Calculated properties

r2SCAN+rVV10 predicts that orthorhombic Sb₃AsS₆ (space group Pmc2₁, orthorhombic) has an energy above hull of 20 meV/atom, a cohesive energy of 3.25 eV/atom, a density of 4.38 g/cm³ and a formation energy with spin-orbit coupling of -0.254 eV/atom.